## Ca3Cu3(PO4)4 [P21/c]
r2SCAN and HSE06 results
band center of the strongest IR absorption: 987 cm^-1
integrated molar absorption coefficient of the strongest IR band: 2453 km/mol
total IR intensity: 17579 km/mol
maximum polar-mode LO frequency ω_LO: 1186 cm^-1

## Na2Lu2B2TeO10 [P21/c, No. 14]
r²SCAN results
band center of the strongest IR absorption: 1379 cm^-1
integrated molar absorption coefficient of the strongest IR band: 2950 km/mol
total IR intensity: 12484 km/mol
maximum polar-mode LO frequency ω_LO: 1469 cm^-1

## K2Zn2Be2Si3O11 [Imma]
r²SCAN results
band center of the strongest IR absorption: 898 cm^-1
integrated molar absorption coefficient of the strongest IR band: 1300 km/mol
total IR intensity: 13219 km/mol
maximum polar-mode LO frequency ω_LO: 1145 cm^-1

## half-Heusler TaPtGa
r²SCAN results
band center of the strongest IR absorption: 201 cm^-1
integrated molar absorption coefficient of the strongest IR band: 438 km/mol
total IR intensity: 636 km/mol
maximum polar-mode LO frequency ω_LO: 222 cm^-1

## ScNbO4 [C2/m]
r²SCAN results
band center of the strongest IR absorption: 452 cm^-1
integrated molar absorption coefficient of the strongest IR band: 2471 km/mol
total IR intensity: 9313 km/mol
maximum polar-mode LO frequency ω_LO: 997 cm^-1

## Zn2SnSiP4 [I-4, No. 82]
r²SCAN results
band center of the strongest IR absorption: 459 cm^-1
integrated molar absorption coefficient of the strongest IR band: 923 km/mol
total IR intensity: 2559 km/mol
maximum polar-mode LO frequency ω_LO: 475 cm^-1

## Rb2Si2S5 [C2/c]
r2SCAN+rVV10 and r2SCAN results
band center of the strongest IR absorption: 525 cm^-1
integrated molar absorption coefficient of the strongest IR band: 382 km/mol
total IR intensity: 2293 km/mol
maximum polar-mode LO frequency ω_LO: 643 cm^-1

## Zr2RuPtBi2 [I-42d, No. 122]
r²SCAN results
band center of the strongest IR absorption: 203 cm^-1
integrated molar absorption coefficient of the strongest IR band: 1043 km/mol
total IR intensity: 2123 km/mol
maximum polar-mode LO frequency ω_LO: 230 cm^-1

## Ca3MgTe4 [P4/mmm]
r2SCAN+rVV10 and r2SCAN results
band center of the strongest IR absorption: 178 cm^-1
integrated molar absorption coefficient of the strongest IR band: 1013 km/mol
total IR intensity: 2675 km/mol
maximum polar-mode LO frequency ω_LO: 242 cm^-1

## CuCoO3 [R-3, No. 148]
r2SCAN+U and HSE06 results
band center of the strongest IR absorption: 560 cm^-1
integrated molar absorption coefficient of the strongest IR band: 495 km/mol
total IR intensity: 1698 km/mol
maximum polar-mode LO frequency ω_LO: 622 cm^-1

## BaCa3Si10O6N12 [P1, No. 1]
r²SCAN results
band center of the strongest IR absorption: 835 cm^-1
integrated molar absorption coefficient of the strongest IR band: 3911 km/mol
total IR intensity: 33753 km/mol
maximum polar-mode LO frequency ω_LO: 1235 cm^-1

## BaMgF4 [Cmc21]
r²SCAN results
band center of the strongest IR absorption: 260 cm^-1
integrated molar absorption coefficient of the strongest IR band: 189 km/mol
total IR intensity: 1474 km/mol
maximum polar-mode LO frequency ω_LO: 568 cm^-1